Computed values

## NbNiTe₅(041) (Cmcm, orthorhombic), terminated by half a layer of Te, with half a layer of Te, Te, Nb, NiTe (out of NiTe₂) and Nb beneath
r²SCAN+rVV10 results
work function: 4.87 eV

## YMg11Pd (C2/m), (010) surface, ending in 2 Mg over 2 Mg and YMgPd
r2SCAN results
work function: 3.53 eV

## V₂BC(111) (Cmcm, orthorhombic)
PBEsol results
work function: 4.52 eV

## Y3Sb2Te (Immm), (010) surface
r²SCAN+rVV10 results
work function: 3.25 eV